DFT results

r2SCAN+rVV10 predicts that monoclinic CdCl2H6N2 (C2/m) has a mean Bader charge (Cd) of 1.22 e, a mean Bader charge (N) of -1.16 e, a mean Bader charge (H) of 0.43 e and a mean Bader charge (Cl) of -0.72 e. r²SCAN gives Sn2Cu (I4/mcm) a computed band gap of 0.00 eV. r2SCAN+rVV10 predicts that Fm-3m Au(111) on Fm-3m Co(111) has a work of separation of 3.01 J/m², a shortest distance across of 2.53 Å and a contact potential of 0.09 eV. r2SCAN with HSE06 band edges predicts that a N substitutional on S (NS) in orthorhombic AgAlP2S6 (Fdd2) (16b position, fractional coordinates 0.02, 0.24, 0.5) has a transition level above valence band (0/-1) of 0.76 eV and a transition level below conduction band (0/-1) of 2.40 eV. HSE gives FePdPt2 (P4/mmm) (+1.5% uniaxial strain along [110], other dimensions held) a net magnetic moment of 1.27 μB/atom. vdW-DF3-opt1 gives hexagonal CdKP (P63/mmc) a lowest optical phonon at the zone centre (negative if imaginary) of 51.14 cm⁻¹. r²SCAN predicts that tetragonal BaK2O7Sb2 (I4/mmm) has a computed band gap of 0.83 eV. HSE gives H at an interstitial site adjacent to a Te substitutional on As (H_i–Te_As) in zinc-blende AlAs (F-43m) a binding energy (positive if they attract) (Fermi level at mid-gap) of 0.79 eV, a binding energy (positive if they attract) (Fermi level at the conduction band's bottom) of 0.79 eV and a binding energy (positive if they attract) (between neutral defects) of 2.41 eV. PET-OMat-S (machine-learned potential) predicts that orthorhombic Co5NbNiTi (Pmm2) (remark: without LO-TO splitting) has a highest zone-center phonon frequency of 268 cm-1. r²SCAN predicts that tetragonal Ga2NTi6 (I4/mmm) has a mean Bader charge (Ti) of 0.88 e, a mean Bader charge (Ga) of -1.66 e and a mean Bader charge (N) of -2.00 e. r²SCAN gives orthorhombic CaNpO8Zr2 (Cmmm) an electron density of states mass of 12 m_e, an effective density of conduction states at 300 K of 1.1e+21 per cm³, a distance to the next conduction band of its spin of 0.00 eV, a hole density of states mass of 28 m_e, an effective density of valence states at 300 K of 3.7e+21 per cm³ and a distance to the next valence band of its spin of 0.29 eV. r²SCAN gives orthorhombic Ca2Ge3Pt4 (Cmce) an electrons per atom (filled shells, Pt 5d) of 9.1, a band centre from the Fermi level (filled shells, Pt 5d) of -3.78 eV, an electrons per atom (filled shells, Ge 4s) of 1.5, a band centre from the Fermi level (filled shells, Ge 4s) of -9.31 eV, an electrons per atom (filled shells, Ge 4p) of 3.0 and a band centre from the Fermi level (filled shells, Ge 4p) of -4.15 eV. GGA-PBEsol gives Ba2CoGa (R3m) (on the lattice of Ba2PtGa) a lowest optical phonon at the zone centre (negative if imaginary) of 41.23 cm⁻¹. Stillinger-Weber (force field) predicts that orthorhombic CdHg3Te4 (Amm2) ([001]–[100] shear strain: +5.4%) (remark: without LO-TO splitting) has a highest zone-center phonon frequency of 192 cm-1. r²SCAN gives tetragonal CrMn5Ti4 (P4/mmm) a field gradient Vzz (Cr) of -1.60 ×10²¹ V/m², a field gradient's asymmetry (Cr) of 0.00, a quadrupole coupling size (Cr) of 5.80 MHz and a highest NQR line (Cr) of 2.90 MHz. r2SCAN+U predicts that orthorhombic CoK2O4Si (Pca21) has an energy above hull of 0.0 meV/atom and a density of 3.29 g/cm³. GGA-PBEsol gives ReB2-type B2Os an elastic constant C33 of 910.4 GPa, an elastic constant C44 of 226.5 GPa, a Drude plasma energy (mean over directions) of 3.879 eV, a Drude plasma energy (in the basal plane) of 3.267 eV, a Drude plasma energy (along c) of 4.879 eV and a resistivity times mean free path, ρλ (mean over directions) of 14.83 10⁻¹⁶ Ω m². HSE predicts that the (11-20) facet of hexagonal Ga4MgSr (P-6m2) (film thickness 11.0 Å) has a work function of 3.58 eV. r2SCAN + spin-orbit coupling predicts that orthorhombic AsO2Rb (Pbcm) has a valence spin splitting of 0.00 meV, a valence spin splitting coefficient α of 0.00 eV Å, a conduction spin splitting of 0.00 meV and a conduction spin splitting coefficient α of 0.00 eV Å. r²SCAN predicts that orthorhombic Ag3SnSr2 (Pmc21) has a unscreened plasma energy of free electrons of 2.76 eV, a least unscreened plasma energy over polarisations of 2.05 eV, a lowest plasmon of 8.97 eV, a plasmonic quality −ε1/ε2 at 633 nm of 0.20, a sunlight absorbed by an opaque piece of 43 % and a daylight through a 10 nm film of 28 %. HSE predicts that trigonal CaMnO6Te (P-31c) has an electronic permittivity of 3.98, a refractive index of 2.00, a birefringence of 0.365, a reflectance below the gap of 0.111 and an electronic polarisability of 13.3 Å³ per formula unit. PBEsol+DMFT gives cubic CNi3Pd (Pm-3m) a largest lasting moment of a d shell in the paramagnet of 0.192 μB, a largest instantaneous moment of a d shell of 1.073 μB and a mass enhancement of the quasiparticles of 1.566. r2SCAN+rVV10 gives triclinic InOY3 (P1) a states at the Fermi level of 0.44 per eV per atom. r2SCAN + spin-orbit coupling predicts that CoNiCu (P4/nmm) has a spin magnetisation of 0.87 T.